{"compound": "Sc3AlN4", "space_group": "Cmmm", "method": "GGA-PBEsol", "cell volume V [Å³]": 168.5, "number of formula units Z": 2}
{"compound": "Sb2Te2Se3", "space_group": "C2/m", "method": "r2SCAN+D3(BJ)", "cell volume [Å³]": 457.9, "number of atoms in the cell": 14, "volume per atom [Å³]": 32.71}